{"compound": "GaAlTeO6", "space_group": "Cmmm", "method": "HSE06", "ΔE_f [eV/atom]": -1.9}
{"compound": "Mn2STe", "space_group": "Pmc21", "method": "vdW-DF-C09", "ΔE_f [eV/atom]": -0.1}
{"compound": "Rb2AsI5", "space_group": "I4mm", "method": "r2SCAN+rVV10 shifted to the HSE06 gap", "ordinary refractive index at 589 nm": 2.60, "c-axis refractive index at 589 nm": 2.09}
{"compound": "CsTl2F3", "space_group": "Pmc21", "method": "r2SCAN+rVV10", "F 2p electron count per atom (filled states)": 5.7, "barycentre of the filled part of the F 2p band referenced to the valence band edge E_v [eV]": -2.67}
{"compound": "Ta3Ni4", "space_group": "I4/mmm", "method": "OFR2", "density of states within about 0.2 eV of the Fermi energy [states/eV per atom]": 0.500}
{"compound": "TbGa2", "space_group": "P6/mmm", "method": "r2SCAN", "unscreened Drude plasma energy [eV]": 4.83, "smallest principal Drude plasma energy ħω_p [eV]": 4.28, "lowest volume plasmon energy E_p [eV]": 14.18, "solar absorptance α_s (opaque) [%]": 50, "visible transmittance T_vis at a film thickness of 10 nm [%]": 28, "width of the energy range where the principal components of Re ε differ in sign [eV]": 0.00}
{"compound": "FeCo5Li2", "space_group": "I4/mmm", "system": "-1.6% axial strain in the [100] direction", "method": "PBEsol", "average volume per atom [Å^3/atom]": 11}
{"compound": "K4IrO6", "space_group": "R-3c", "method": "HSE06", "calculated E_g^dir [eV]": 1.41}
{"compound": "MgGeF6·6H2O", "space_group": "P21/c", "method": "r2SCAN", "r2SCAN E_g w/o SOC [eV]": 5.88}
{"compound": "Mg6Pt", "space_group": "Cmcm", "method": "r2SCAN", "bulk modulus K [GPa]": 56}
{"compound": "ZnAl2Se2S2", "space_group": "Pm", "method": "r2SCAN", "E(VB) − E(VB−1) [eV]": 0.68}
{"compound": "BaSiTeO6", "space_group": "P312", "method": "derived from AFQMC on cohesion (with the RPA's size correction)", "correlation contribution to E_coh [eV/atom]": 2.24}
{"compound": "AuIrTe4", "space_group": "P2/m", "method": "r2SCAN+rVV10", "Au 5d electron count per atom (filled states)": 9.5, "occupied Au 5d band center relative to the Fermi level [eV]": -5.26, "Ir 5d electron count per atom (filled states)": 8.0, "occupied Ir 5d band center relative to the Fermi level [eV]": -3.30, "Te 5s electron count per atom (filled states)": 1.9, "occupied Te 5s band center relative to the Fermi level [eV]": -11.97}
{"compound": "niobium(IV) sulfide", "space_group": "P-6m2", "method": "r2SCAN+rVV10", "Nb 4d electron count per atom (filled states)": 4.0, "S 3p electron count per atom (filled states)": 4.4, "barycentre of the filled part of the S 3p band referenced to the valence band edge E_v [eV]": -3.00}
{"compound": "MnFe5Ge3", "space_group": "P-31m", "method": "r2SCAN", "resistivity–mean free path product along the worst axis [×10⁻¹⁶ Ω m²]": 18.1, "degree of transport spin polarisation [%]": 20}
{"compound": "BaWTeO5F2", "space_group": "P21/c", "method": "r2SCAN", "calculated minimum direct band gap with spin-orbit coupling [eV]": 3.63}